SCAN+rVV10 predicts that iron mononitride (I4/mmm) has a cell volume V (4 atoms) of 35.22 Å³. DFT-PBE gives tetragonal molybdenum dioxide a cell volume V (6 atoms) of 69.66 Å³. DFT-PBEsol gives intermetallic Nb₅Co₅RuPt (Imm2) a cell volume V (Z = 2) of 334.2 Å³ and a volume per atom of 13.93 Å³. EAM (force field) predicts that intermetallic PtPdNi₄ (F4̄3m) has a cell volume V (24 atoms) of 290.5 Å³. rev-vdW-DF2 gives MgCdGe2O4 (P4mm) a cell volume V (8 atoms) of 110.3 Å³. DFT-r2SCAN predicts that VMoC (vanadium molybdenum carbide) (C2/m) has a cell volume V of 420.8 Å³, a number of formula units Z of 12 and a volume per atom of 11.69 Å³. PBE+D3(BJ) predicts that NbSnTe4 (P3m1) has a cell volume V of 168.1 Å³ and a number of formula units Z of 1. DFT-PBEsol predicts that CaPb₂NAs (P4/mmm) has a cell volume V of 113.4 Å³ and a number of atoms in the cell of 5. DFT-r2SCAN predicts that Cd₃MgSTe₃ (Pm) has a cell volume V of 256.8 Å³, a number of atoms in the cell of 8 and a volume per atom of 32.10 Å³. DFT-r2SCAN predicts that Na₃NiO₄ (sodium nickel oxide) (Pmn2₁) has a cell volume V (16 atoms) of 198.4 Å³ and a volume per atom of 12.40 Å³. DFT-PBEsol gives K₂PbZnF₆ (potassium lead zinc fluoride) (Fm3̄m) a cell volume V (Z = 4) of 681.0 Å³ and a volume per atom of 17.03 Å³. DFT (LDA) predicts that KPbIrH₆ (potassium lead iridium hydride) (F4̄3m) has a cell volume V (36 atoms) of 427.7 Å³ and a volume per atom of 11.88 Å³. PET-OMAD-S (machine-learned potential) gives Cd₃Se₂S (Imm2) a cell volume V (Z = 2) of 323.4 Å³. DFT-r2SCAN predicts that AlSiCN (Pmm2) has a cell volume V of 290.9 Å³ and a number of atoms in the cell of 28. DFT-r2SCAN gives Nb14S5 (Pnma) a cell volume V (76 atoms) of 1250 Å³. MACE-MPA-0 (machine-learned potential) predicts that L12 Rh₃Ta has a cell volume V (4 atoms) of 59.46 Å³. PET-OMat-S (machine-learned potential) predicts that Al₈NAs₄Sb₃ (P3m1) has a cell volume V of 386.2 Å³, a number of atoms in the cell of 16 and a volume per atom of 24.14 Å³. revPBE+D3 gives monazite europium phosphate a cell volume V (24 atoms) of 290.6 Å³. DFT-r2SCAN gives NbWMo (Fmm2) a cell volume V of 196.8 Å³, a number of atoms in the cell of 12 and a volume per atom of 16.40 Å³. SCAN+rVV10 predicts that intermetallic ZrNbRu₂ (P4/mmm) has a cell volume V (4 atoms) of 65.33 Å³. DFT-r2SCAN gives TaNb2P3 (Cm) a cell volume V (12 atoms) of 191.1 Å³. rVV10 gives ZnPbTi4N2 (P-6m2) a cell volume V (8 atoms) of 116.0 Å³ and a volume per atom of 14.50 Å³. DFT-r2SCAN gives intermetallic Sr₂Ca₂Au (C2/m) a cell volume V of 827.0 Å³ and a number of atoms in the cell of 20. PET-OMat-S+D3(BJ) (machine-learned potential) gives vacancy-ordered double perovskite rubidium hexabromostannate (Fm3̄m) a cell volume V of 1227 Å³ and a number of formula units Z of 4. SevenNet-0+D3(BJ) (machine-learned potential) predicts that Mg₄Cd₂SOTe₄ (C2) has a cell volume V of 663.7 Å³ and a number of formula units Z of 2. DFT-r2SCAN predicts that Ca₄SiAs (P4/mmm) has a cell volume V of 175.8 Å³ and a number of formula units Z of 1. DFT-r2SCAN gives intermetallic TaFe₅ (Cmmm) a cell volume V (Z = 2) of 150.5 Å³ and a volume per atom of 12.54 Å³. DFT-PBEsol gives rock salt lithium chloride a cell volume V of 131.2 Å³ and a number of atoms in the cell of 8. PBE+D3(BJ) gives MoW₃Se₂Te₆ (Pm) a cell volume V of 284.7 Å³ and a number of atoms in the cell of 12. DFT-r2SCAN gives Fe6Al2PN (C2/m) a cell volume V (Z = 2) of 238.5 Å³ and a volume per atom of 11.92 Å³. PET-OMat-S (machine-learned potential) predicts that LaBa₂SbO₆ (Fm3̄m) has a cell volume V of 668.0 Å³ and a number of atoms in the cell of 40. DFT-PBE gives Li₂KPS₄ (I4̄2m) a cell volume V of 350.4 Å³ and a number of atoms in the cell of 16.